FeRh6Zn5 (Immm); DFT-r2SCAN; (ρλ)_max (worst transport axis): 16.7 ×10⁻¹⁶ Ω m²
rhombohedral BaAg$_3$ (R-3m, no. 166); DFT-r2SCAN; (ρλ)_max (worst transport axis): 32.7 ×10⁻¹⁶ Ω m²